[PBEsol] HgCN2 (space group R-3m): frequency of the lowest Γ-point optical mode (negative values denote imaginary frequencies) = 132.6 1/cm
[PBEsol] ZnPbSn2P3Sb (space group P1), -0.5% biaxial strain in the (100) plane: frequency of the lowest Γ-point optical mode (negative values denote imaginary frequencies) = 49.61 1/cm
[r2SCAN] CdPb3S3Se (space group R3m): frequency of the lowest Γ-point optical mode (negative values denote imaginary frequencies) = 37.45 1/cm
[rVV10] ZrTeS4 (space group P2/m): frequency of the lowest Γ-point optical mode (negative values denote imaginary frequencies) = 41.37 1/cm
[HSE06] NbAgCo3Ni (space group R3m) (remark: doubtful: the cells may be in different spin or electronic states, so their differences needn't come from the stated change): frequency of the lowest Γ-point optical mode (negative values denote imaginary frequencies) = 125.9 1/cm
[PET-MAD-S 1.6 (machine-learned potential)] Y2SSe2 (space group C2/m): frequency of the lowest Γ-point optical mode (negative values denote imaginary frequencies) = 76.51 1/cm, mean phonon thermal conductivity κ_ph at a temperature of 300 K = 3.601 W m-1 K-1, Tr(κ_L)/3 at room temperature with zero isotopic mass variance = 3.640 W m-1 K-1
[LDA] TiAg (space group P4/mmm): frequency of the lowest Γ-point optical mode (negative values denote imaginary frequencies) = 169.6 1/cm
[PBEsol] LiNiBr4 (space group I-4) (remark: not the ground state): frequency of the lowest Γ-point optical mode (negative values denote imaginary frequencies) = 31.06 1/cm
[HSE06] B2 MnPd (space group Pm-3m), -2.4% biaxial strain in the (001) plane (remark: not the ground state): frequency of the lowest Γ-point optical mode (negative values denote imaginary frequencies) = 191.2 1/cm
[Stillinger-Weber (force field)] ordered CdS0.625Te0.375 (space group P3m1): frequency of the lowest Γ-point optical mode (negative values denote imaginary frequencies) = 25.86 1/cm
[r²SCAN+D4] CsCu2BiCl6 (space group R-3): frequency of the lowest Γ-point optical mode (negative values denote imaginary frequencies) = 18.09 1/cm, average high-frequency dielectric constant = 3.311, orientationally averaged refractive index in the long-wavelength limit = 1.820, Δn (n_e − n_o) = -0.300
[rev-vdW-DF2] BeS (space group P4/nmm): frequency of the lowest Γ-point optical mode (negative values denote imaginary frequencies) = 240.5 1/cm, mean phonon thermal conductivity κ_ph at a temperature of 300 K = 43.46 W m-1 K-1, κ_lat ⊥ c at room temperature = 63.66 W m-1 K-1, lattice thermal conductivity κ_L along c at room temperature = 3.061 W m-1 K-1, Tr(κ_L)/3 at room temperature with zero isotopic mass variance = 44.40 W m-1 K-1
[HSE12+SOC] B2 AuMg (space group Pm-3m), +2.25% biaxial strain in the (001) plane, other dimensions held: frequency of the lowest Γ-point optical mode (negative values denote imaginary frequencies) = 180.3 1/cm
[HSE06] BaCaPF (space group P4/nmm): frequency of the lowest Γ-point optical mode (negative values denote imaginary frequencies) = 35.67 1/cm
[PET-OMat-S (machine-learned potential)] Zr2WRh (space group P4/mmm): frequency of the lowest Γ-point optical mode (negative values denote imaginary frequencies) = 116.4 1/cm
[MACE-MPA-0 (machine-learned potential)] Ga4Al3PAs6 (space group R3m), on the lattice of In4Al3PAs6: frequency of the lowest Γ-point optical mode (negative values denote imaginary frequencies) = 32.90 1/cm
[PBEsol] ordered Mg0.5Zn0.5Hf0.25Zr1.75 (space group I4mm), +2% uniaxial strain along [001]: frequency of the lowest Γ-point optical mode (negative values denote imaginary frequencies) = 69.08 1/cm
[SevenNet-l3i5 (machine-learned potential)] ScPdCuGe2 (space group I-4m2), -1.2% biaxial strain in the (001) plane: frequency of the lowest Γ-point optical mode (negative values denote imaginary frequencies) = 71.15 1/cm
[PET-OMat-S (machine-learned potential)] Pb2CrSbO6 (space group C2/m): frequency of the lowest Γ-point optical mode (negative values denote imaginary frequencies) = 34.31 1/cm
[PBEsol] SrZnSbH (space group P3m1): frequency of the lowest Γ-point optical mode (negative values denote imaginary frequencies) = 110.7 1/cm, average high-frequency dielectric constant = 11.71, orientationally averaged refractive index in the long-wavelength limit = 3.422
[HSE06] ZrNb2W3 (space group P4/mmm), on the lattice of MoNb2W3: frequency of the lowest Γ-point optical mode (negative values denote imaginary frequencies) = 53.31 1/cm
[r2SCAN] Pb2ZnSSe2 (space group P-3m1): frequency of the lowest Γ-point optical mode (negative values denote imaginary frequencies) = -38.92 1/cm
[PET-OMat-S (machine-learned potential)] TiV2Co6Sn3 (space group Immm), at 4 GPa: frequency of the lowest Γ-point optical mode (negative values denote imaginary frequencies) = 94.08 1/cm
[r2SCAN] ordered Ca2BO3Br0.5Cl0.5 (space group P3m1): frequency of the lowest Γ-point optical mode (negative values denote imaginary frequencies) = -114.1 1/cm, average high-frequency dielectric constant = 2.982, orientationally averaged refractive index in the long-wavelength limit = 1.727, Δn (n_e − n_o) = -0.034
[PET-OMAD-S (machine-learned potential)] Rb3NaAuICl2 (space group Pm), +2.25% shear strain between [100] and [010]: frequency of the lowest Γ-point optical mode (negative values denote imaginary frequencies) = 25.26 1/cm
[HSE06] Ta3MoSi2 (space group Cmmm): frequency of the lowest Γ-point optical mode (negative values denote imaginary frequencies) = 98.31 1/cm
[PBEsol] BiAuOSe (space group Cmme): frequency of the lowest Γ-point optical mode (negative values denote imaginary frequencies) = 19.09 1/cm
[HSE06] Fr2Ag3I2Br3 (space group C2/m): frequency of the lowest Γ-point optical mode (negative values denote imaginary frequencies) = -39.52 1/cm
[r2SCAN] SrCu2Te2 (space group I4/mmm), -2.4% uniaxial strain along [100]: frequency of the lowest Γ-point optical mode (negative values denote imaginary frequencies) = 30.56 1/cm
[LDA] BaCdOSe (space group P63mc): frequency of the lowest Γ-point optical mode (negative values denote imaginary frequencies) = 44.52 1/cm, average high-frequency dielectric constant = 5.773, orientationally averaged refractive index in the long-wavelength limit = 2.403, Δn (n_e − n_o) = -0.287
[PBEsol] SnO2 (space group Ima2) (remark: doubtful: it relaxed to a cell whose proportions differ from the given one's by over 8%): frequency of the lowest Γ-point optical mode (negative values denote imaginary frequencies) = 48.18 1/cm
[PBEsol] KNaIn2Br4 (space group P2/m): frequency of the lowest Γ-point optical mode (negative values denote imaginary frequencies) = 27.44 1/cm, average high-frequency dielectric constant = 4.046, orientationally averaged refractive index in the long-wavelength limit = 2.011